Calculated properties

Task: estimate the r2SCAN result for Sr2Ag (space group I4/mcm).
Answer: volume of the conventional unit cell 458.8 Å³ and number of formula units Z 4

Task: estimate the PET-OMat-S (machine-learned potential) result for Ge1 Mg1 S2 (space group P4/mmm).
Answer: volume of the unit cell 76.19 Å³ and number of formula units Z 1

Task: estimate the CHGNet 0.3.0+D3(BJ) (machine-learned potential) result for Hf2TiVO8 (space group Cm).
Answer: unit cell volume 316.6 Å³ and number of formula units Z 2

Task: estimate the r2SCAN+rVV10 result for Br6 Ca1 Ge2 (space group R-3m).
Answer: unit cell volume (hexagonal axes) 812.8 Å³ and number of formula units Z 3

Task: estimate the r2SCAN result for Ge4 Nb3 Ti1 Y2 (space group C222).
Answer: conventional cell volume (20 atoms) 387.7 Å³ and volume per atom 19.39 Å³

Task: estimate the PBE+D3(BJ) result for Ge1 O8 Sn3 (space group P2/m).
Answer: unit cell volume (12 atoms) 157.3 Å³ and volume per atom 13.10 Å³

Task: estimate the r2SCAN result for Ba1 Be2 O7 Si2 (space group C2).
Answer: volume of the conventional unit cell 270.0 Å³ and number of atoms in the cell 24

Task: estimate the PBE result for Ga2 P1 Sb1 (space group P3m1).
Answer: unit cell volume 101.0 Å³ and number of atoms in the cell 4

Task: estimate the HSE06 result for Ni1 Ta3 (space group Pm-3n).
Answer: volume of the conventional unit cell 129.4 Å³, number of atoms in the cell 8 and volume per atom 16.17 Å³

Task: estimate the r2SCAN result for Al1 Ga2 Ta1 (space group I4/mmm).
Answer: volume of the unit cell (Z = 2) 123.7 Å³

Q: What does HSE06 give for Ba1 Na1 O4 P1 (space group P-3m1)?
A: The volume of the conventional unit cell is 207.2 Å³ and the number of atoms in the cell is 14.

Task: estimate the MACE-MPA-0 (machine-learned potential) result for Ge9 Pb1 (space group Cm).
Answer: unit cell volume 498.1 Å³, number of atoms in the cell 20 and volume per atom 24.90 Å³

Task: estimate the Stillinger-Weber (force field) result for Cd2 S3 Zn1 (space group C2).
Answer: unit cell volume (Z = 4) 553.3 Å³

Q: What does r2SCAN+rVV10 give for I18 Pb8 Ru1 Tb18 (space group P-3m1)?
A: The cell volume V is 1571 Å³, the number of formula units Z is 1 and the volume per atom is 34.92 Å³.

Task: estimate the PBE0 result for Cs2 F6 Li1 Lu1 (space group Fm-3m).
Answer: unit cell volume (Z = 4) 688.8 Å³

Task: estimate the MACE-MPA-0 (a learned potential that was trained on PBE), at its own relaxed structure and not DFT's result for Ni1 Sc1 (space group Pm-3m).
Answer: unit cell volume (Z = 1) 32.00 Å³

Q: What does r2SCAN+rVV10 give for Ag3 Br1 Te1 (space group R3)?
A: The unit cell volume (hexagonal axes, Z = 3) is 370.9 Å³.

Task: estimate the r2SCAN result for Y4Ir7Si6 (space group Im-3m).
Answer: unit-cell volume 563.0 Å³ and number of atoms in the cell 34

Task: estimate the vdW-DF2 result for Mo4 Nb3 Ta1 (space group Pmm2).
Answer: cell volume V (8 atoms) 146.0 Å³

Q: What does PBEsol give for Nb7Ni6 (space group R-3m)?
A: The cell volume (hexagonal axes) is 546.4 Å³, the number of atoms in the cell is 39 and the volume per atom is 14.01 Å³.

Task: estimate the PBEsol result for F6 Ni1 Sn1 (space group R-3).
Answer: unit-cell volume (hexagonal axes) 313.0 Å³ and number of atoms in the cell 24

Task: estimate the PET-OMat-S (machine-learned potential) result for Al5 Fe1 V2 (space group Cmmm).
Answer: conventional cell volume 228.0 Å³ and number of formula units Z 2

Q: What does PET-OMAD-S (machine-learned potential) give for Al3 In1 (space group Pm-3m)?
A: The cell volume V is 74.49 Å³ and the number of atoms in the cell is 4.

Task: estimate the r2SCAN result for beta-BeO.
Answer: cell volume V 56.88 Å³ and number of formula units Z 4

Q: What does mBEEF give for Al1 Hf1 N4 W2 (space group P3m1)?
A: The unit cell volume (8 atoms) is 94.91 Å³ and the volume per atom is 11.86 Å³.

Q: What does r2SCAN+U give for Fe2 O3 (space group Imma)?
A: The cell volume (80 atoms) is 880.8 Å³.

Task: estimate the PBEsol result for C2 Ge5 Sn1 (space group Pmm2).
Answer: unit-cell volume 145.0 Å³ and number of formula units Z 1

Task: estimate the PBEsol result for Al2 Ga2 O8 Si1 (space group C2/m).
Answer: cell volume V 258.4 Å³, number of formula units Z 2 and volume per atom 9.939 Å³

Q: What does r2SCAN give for In2 Mo1 N2 (space group P6_3/mmc)?
A: The unit cell volume is 156.3 Å³ and the number of atoms in the cell is 10.

Task: estimate the r2SCAN result for Fe3W4N8 (space group C2/m).
Answer: volume of the unit cell (30 atoms) 306.9 Å³

Task: estimate the r2SCAN result for O6 Pt1 Rh1 Sr1 (space group P312).
Answer: unit cell volume (Z = 1) 125.5 Å³

Task: estimate the mBEEF result for Ir6 Ti1 W1 (space group P4/mmm).
Answer: unit-cell volume (8 atoms) 110.9 Å³